[r2SCAN] MgVAsO6 (#163): O 2p electron count per atom (filled states) = 4.9, barycentre of the filled part of the O 2p band referenced to the valence band edge Ev = -2.56 eV
[r2SCAN] Mg3Ni2Al (#227): average Bader charge of Mg = 1.43 e, average Bader charge of Ni = -2.72 e, average Bader charge of Al = 1.16 e
[r2SCAN+rVV10] Cs2GeO2 (P-1): Cs 5p electron count per atom (filled states) = 5.9, barycentre of the filled part of the Cs 5p band referenced to the valence band edge Ev = -9.22 eV, Ge 4s electron count per atom (filled states) = 1.2, barycentre of the filled part of the Ge 4s band referenced to the valence band edge Ev = -5.75 eV, Ge 4p electron count per atom (filled states) = 1.6, barycentre of the filled part of the Ge 4p band referenced to the valence band edge Ev = -3.09 eV
[r2SCAN+rVV10] WPN3 (#160): density ρ = 8.38 g/cm³, cohesive energy = 5.44 eV/atom, density of states at the Fermi energy = 0.211 per eV per atom
[r2SCAN] La2Rh2O7 (#227): electric field gradient Vzz at La = -20.0 ×10²¹ V/m², (Vxx − Vyy)/Vzz at the La site = 0.00, La quadrupolar coupling constant CQ (absolute value) = 99.5 MHz, highest La NQR frequency = 21.3 MHz, electric field gradient Vzz at Rh = -7.08 ×10²¹ V/m², (Vxx − Vyy)/Vzz at the Rh site = 0.00
[r2SCAN+U] LiMnGeO4 (#74): ΔHf = -2.09 eV/atom
[HSE06] Ca2Co(BO3)2 (C2/m): largest absolute integrated magnetization in any Co atomic sphere = 2.64 μB
[r2SCAN shifted to the HSE06 gap] La2RhRuO8 (P-1): static refractive index n(0) = 2.70, optical permittivity ε_opt = 7.27, n at 589 nm = 3.02, optical birefringence (λ → ∞) = 0.597, refractive-index anisotropy at 589 nm = 1.198, direct absorption edge (α = 1 μm⁻¹) = 1.30 eV
[r2SCAN + SOC] MgV2Ir3 (#123): orbital moment μL of V for spins parallel to the c axis = 0.057 μB, orbital moment per V atom (M ∥ a) = 0.018 μB
[MACE-MPA-0+D3(BJ) (machine-learned potential)] HfCl3Br (#31): minimum optical phonon frequency ω_min at the Γ point (imaginary modes negative) = 25.52 cm-1
[r2SCAN+rVV10] K2Y2HfSe6 (C2/m): distance to the convex hull = 14 meV per atom, cohesive energy = 4.94 eV/atom, density ρ = 4.64 g/cm³, ΔEf with SOC = -1.904 eV/atom
[r2SCAN + SOC] Zr2CrB6 (#191): magnetocrystalline anisotropy constant = -0.32 MJ/m³, magnetocrystalline anisotropy energy = -0.17 meV per magnetic atom, net spin magnetization = 0.30 T
[TASK] Pt2AgGa2 (P4/mbm), (100) surface, 3.7 Å film: N(E) within ~0.2 eV of EF = 0.409 states/eV per atom
[r2SCAN] Zn6Ga (R-3): ε2^inter(3 eV) = 9.5, ε2^inter(5 eV) = 1.8
[r2SCAN+rVV10] La6Ge2NS (#14): N quadrupolar coupling constant CQ (absolute value) = 0.356 MHz, highest N NQR frequency = 0.354 MHz, electric field gradient Vzz at S = -1.27 ×10²¹ V/m², (Vxx − Vyy)/Vzz at the S site = 0.81, S quadrupolar coupling constant CQ (absolute value) = 2.14 MHz, highest S NQR frequency = 1.18 MHz
[r2SCAN+rVV10] MnScInTe3 (Pnma): distance to the convex hull = 39 meV per atom, cohesive energy = 3.80 eV/atom, density ρ = 5.51 g/cm³, ΔEf with SOC = -0.818 eV/atom
[r2SCAN] PbBi2MgO8 (#2): calculated Eg^dir = 0.22 eV
[r2SCAN+rVV10] a-Sb19As9Te65Se7 (remark: a learned potential made the glass; its conductivities tend to be high): Cahill-Pohl lower limit to the thermal conductivity at room temperature = 0.23 W/(m·K), high-T Cahill-Watson-Pohl minimum thermal conductivity = 0.23 W/(m·K), longitudinal sound velocity vl = 2.17 km/s, shear wave velocity = 1.15 km/s
[r2SCAN] TeSeO6 (Pnn2): density ρ = 5.394 g/cm³, ⟨dNN⟩ = 1.820 Å, unit cell dimension a = 4.685 Å, cell parameter along the b axis = 4.926 Å, c lattice constant = 8.071 Å, average distance between Te and its 6 nearest neighbours = 1.946 Å
[r2SCAN] Ni2PtZn4 (I4/mmm): Zn quadrupolar coupling constant CQ (absolute value) = 23.8 MHz, highest Zn NQR frequency = 6.50 MHz
[r2SCAN+rVV10] a-Si0.51Al0.49O1.048N0.471 (remark: a learned potential made the glass): isochoric specific heat capacity from harmonic phonons at 500 K = 0.986 kJ/(kg K), isochoric specific heat capacity from harmonic phonons at 600 K = 1.05 kJ/(kg K)
[HSE06+D3(BJ)] TiMo2S8 (#164): calculated direct gap Eg,dir = 0.599 eV
[r2SCAN+rVV10] La4SbAsTe2 (P2/m): density of states at the Fermi energy = 0.44 per eV per atom
[r2SCAN] Heusler Fe2MnGe, (110) surface: energy of oxygen adsorption with the regularized-restored SCAN (r²SCAN) functional = -1.504 eV